| crystal | space group | theory | result |
|---|---|---|---|
| Zr5B6 | Cmmm, No. 65 | r2SCAN | mean Bader basin volume (Zr) 14.1 Å³; mean Bader basin volume (B) 11.5 Å³ |
| YHfZr2P4 | P2/m | r2SCAN | mean Bader basin volume (Y) 14.0 Å³; mean Bader basin volume (Hf) 13.8 Å³; mean Bader basin volume (Zr) 13.8 Å³; mean Bader basin volume (P) 24.7 Å³ |
| MgAg4Zn2 | I4/mmm, No. 139 | r2SCAN | mean Bader basin volume (Mg) 7.4 Å³; mean Bader basin volume (Ag) 21.4 Å³; mean Bader basin volume (Zn) 14.0 Å³ |
| Nb2Ir2Au | P4/mbm, No. 127 | r2SCAN | mean Bader basin volume (Nb) 12.6 Å³; mean Bader basin volume (Ir) 19.3 Å³; mean Bader basin volume (Au) 20.7 Å³ |
| LaPt4Cu | P-6m2, No. 187 | r2SCAN | mean Bader basin volume (La) 20.3 Å³; mean Bader basin volume (Pt) 19.1 Å³; mean Bader basin volume (Cu) 12.0 Å³ |
| CdSn3I6Br2 | C2/m | r²SCAN+rVV10 | mean Bader basin volume (Cd) 18.9 Å³; mean Bader basin volume (Sn) 24.6 Å³; mean Bader basin volume (I) 47.4 Å³; mean Bader basin volume (Br) 39.9 Å³ |
| Sr3Pt7Zn2 | R-3m | r2SCAN | mean Bader basin volume (Sr) 17.1 Å³; mean Bader basin volume (Pt) 21.9 Å³; mean Bader basin volume (Zn) 12.1 Å³ |
| K4BiF | Cmcm, No. 63 | r²SCAN+rVV10 | mean Bader basin volume (K) 24.8 Å³; mean Bader basin volume (Bi) 81.5 Å³; mean Bader basin volume (F) 18.2 Å³ |
| Ca4Al6CrO16 | I-4, No. 82 | r2SCAN | mean Bader basin volume (Ca) 13.4 Å³; mean Bader basin volume (Al) 3.5 Å³; mean Bader basin volume (Cr) 7.5 Å³; mean Bader basin volume (O) 19.7 Å³ |
| TlY2PuO8 | Cmmm, No. 65 | r2SCAN | mean Bader basin volume (Tl) 17.3 Å³; mean Bader basin volume (Y) 12.8 Å³; mean Bader basin volume (Pu) 12.9 Å³; mean Bader basin volume (O) 14.9 Å³ |
| NaSr3SbO6 | R-3c | r2SCAN | mean Bader basin volume (Na) 8.0 Å³; mean Bader basin volume (Sr) 16.8 Å³; mean Bader basin volume (Sb) 8.9 Å³; mean Bader basin volume (O) 15.4 Å³ |
| Sc3Sn5 | Fddd, No. 70 | r2SCAN | mean Bader basin volume (Sc) 13.6 Å³; mean Bader basin volume (Sn) 31.3 Å³ |